Task: estimate the r²SCAN result for Mn₂IrNi₃Ga₂ intermetallic in #115.
Answer: total spin moment per formula unit 9.10 μB

Task: estimate the r²SCANh result for PdZrF6 in R-3.
Answer: total spin moment per formula unit 0.00 μB

Q: What does r²SCAN+SOC give for titanium tungsten chromium carbide (TiWCrC₃) in #156 (remark: another spin order may be lower)?
A: The total spin moment per formula unit is 2.22 μB.

Task: estimate the GGA-PBEsol result for Ga₃Ni₃RuFe₂Mn₃ in #44 (remark: another spin order may be lower).
Answer: total spin moment per formula unit 12.04 μB

Q: What does PBEsol+U give for cesium indium chromium chloride (Cs₂InCrCl₆) in #225 (remark: not the ground state)?
A: The total spin moment per formula unit is 3.0 μB.

Task: estimate the r²SCAN result for Ta₂Nb₃Os₄ intermetallic in #139.
Answer: total spin moment per formula unit 0.00 μB

Q: What does r²SCAN give for Al₂Si₃₄C₃₅O in #6?
A: The total spin moment per formula unit is 0.00 μB.

Q: What does r²SCAN give for Nd3Sc2Ga3O12 in Ia-3d (remark: 4f moments left out)?
A: The total spin moment per formula unit is 0.00 μB.